DFT results

crystal, space group, system, method, result
IrPd7, Fm-3m, -, DFT-PBEsol, isotropic shear modulus μ (Hill approximation) 74.01 GPa; E_Hill 200.3 GPa; elastic tensor component C11 285.6 GPa; elastic tensor component C12 198.6 GPa; elastic tensor component C44 105.7 GPa; isotropic Poisson ratio (VRH) 0.353
LiAgC2, P-6m2, -, optPBE-vdW, isotropic shear modulus μ (Hill approximation) 18.18 GPa; E_Hill 47.52 GPa; elastic tensor component C11 36.92 GPa; elastic tensor component C12 19.62 GPa; elastic tensor component C13 3.12 GPa
FeCo3Ni12, P4/mmm, -, EAM (force field), isotropic shear modulus μ (Hill approximation) 77.43 GPa; E_Hill 202.5 GPa; elastic tensor component C11 229.9 GPa; elastic tensor component C12 147.7 GPa; elastic tensor component C13 148.3 GPa; elastic tensor component C33 228.9 GPa
Cs2SrZn2S4, "C2/m, monoclinic", -, DFT-r2SCAN, isotropic shear modulus μ (Hill approximation) 17.62 GPa; E_Hill 43.83 GPa; isotropic Poisson ratio (VRH) 0.244; longitudinal sound speed in the polycrystalline material 3.601 km/s; S-wave velocity of the polycrystalline material 2.096 km/s
Cd5MgSSe5, "P3m1, trigonal", -, PET-MAD-S 1.6 (machine-learned potential), isotropic shear modulus μ (Hill approximation) 16.63 GPa; E_Hill 44.91 GPa; elastic tensor component C11 73.05 GPa; elastic tensor component C12 39.45 GPa; elastic tensor component C13 35.95 GPa; elastic tensor component C33 80.05 GPa
Ga6PSb5, "Pmm2, orthorhombic", -, PET-OMat-S (machine-learned potential), isotropic shear modulus μ (Hill approximation) 30.12 GPa; E_Hill 74.53 GPa; isotropic Poisson ratio (VRH) 0.237; empirical-model Hv 4.549 GPa; longitudinal sound speed in the polycrystalline material 4.112 km/s; S-wave velocity of the polycrystalline material 2.414 km/s
ordered GaAs0.2Sb0.8, "I-4, tetragonal", using the In5AsSb4 cell parameters, DFT-PBEsol, isotropic shear modulus μ (Hill approximation) 22.76 GPa; E_Hill 47.63 GPa; elastic tensor component C11 45.68 GPa; elastic tensor component C12 2.29 GPa; elastic tensor component C13 4.58 GPa; elastic tensor component C33 43.19 GPa
Cs2SrSn2Se2S2, "C2/m, monoclinic", -, PET-MAD-S 1.6 (machine-learned potential), isotropic shear modulus μ (Hill approximation) 10.75 GPa; E_Hill 27.51 GPa; largest normal-mode wavenumber at the simulation cell's Brillouin-zone center 271.8 cm⁻¹; isotropic Poisson ratio (VRH) 0.280; longitudinal sound speed in the polycrystalline material 2.822 km/s; S-wave velocity of the polycrystalline material 1.559 km/s
Sc4PtNi2Sn, R-3m, on the lattice of Sc4PtNi2Ga, MACE-MPA-0 (machine-learned potential), isotropic shear modulus μ (Hill approximation) 26.56 GPa; E_Hill 74.29 GPa; elastic tensor component C11 168.9 GPa; elastic tensor component C12 111.5 GPa; elastic tensor component C13 90.25 GPa; elastic tensor component C33 179.1 GPa
Cd4SSe2Te, "P-4m2, tetragonal", -, DFT-PBEsol, isotropic shear modulus μ (Hill approximation) 15.09 GPa; E_Hill 41.24 GPa; elastic tensor component C11 77.70 GPa; elastic tensor component C12 32.39 GPa; elastic tensor component C13 45.33 GPa
W3Ge4, "I4/mmm, tetragonal", -, DFT-PBEsol, isotropic shear modulus μ (Hill approximation) 151.6 GPa; E_Hill 366.2 GPa; elastic tensor component C11 340.7 GPa; elastic tensor component C12 159.1 GPa; elastic tensor component C13 127.0 GPa; elastic tensor component C33 369.6 GPa
NiCr2TiSe6, "R3, rhombohedral", -, PET-OMat-S (machine-learned potential), isotropic shear modulus μ (Hill approximation) 31.87 GPa; E_Hill 83.27 GPa; elastic tensor component C11 107.5 GPa; elastic tensor component C12 55.52 GPa; elastic tensor component C13 52.44 GPa; elastic tensor component C33 109.8 GPa
CsCd4Bi3, P4/mmm, -, PET-OMat-S (machine-learned potential), isotropic shear modulus μ (Hill approximation) 2.46 GPa; E_Hill 7.03 GPa; elastic tensor component C11 22.91 GPa; elastic tensor component C12 15.93 GPa; elastic tensor component C13 14.01 GPa; elastic tensor component C33 19.59 GPa
Cs3Ga3SbAs2H3, R3, -, PET-MAD-S 1.6 (machine-learned potential), isotropic shear modulus μ (Hill approximation) 20.34 GPa; E_Hill 50.28 GPa; largest normal-mode wavenumber at the simulation cell's Brillouin-zone center 1650 cm⁻¹; alloy formation enthalpy from the P3m1 parent compounds CsGaSbH and CsGaAsH -0.788 meV/atom; isotropic Poisson ratio (VRH) 0.236; longitudinal sound speed in the polycrystalline material 3.509 km/s
Ti7Sn, I4/mmm, -, MACE-MPA-0 (machine-learned potential), isotropic shear modulus μ (Hill approximation) 31.29 GPa; E_Hill 85.19 GPa; elastic tensor component C11 155.4 GPa; elastic tensor component C12 49.50 GPa; elastic tensor component C13 96.73 GPa; elastic tensor component C33 129.9 GPa
Ga5NP3As, "R3m, rhombohedral", -, MACE-MPA-0 (machine-learned potential), isotropic shear modulus μ (Hill approximation) 34.12 GPa; E_Hill 89.49 GPa; elastic tensor component C11 121.0 GPa; elastic tensor component C12 61.26 GPa; elastic tensor component C13 47.66 GPa; elastic tensor component C33 157.7 GPa